Computed values

We ran r²SCAN+rVV10 on the delta-Sb$_{2}$Te(01$\bar{1}$2) surface (Sb termination above Sb and Te) and found that its outward displacement of the outermost Sb atoms relative to the slab centre is -0.36 Å. When the rhombohedral NiCsF$_{3}$(01$\bar{1}$2) surface [R$\bar{3}$m] (a half layer of F termination above Cs) is calculated with r²SCAN+U, the outward displacement of the outermost F atoms relative to the slab centre is -0.25 Å.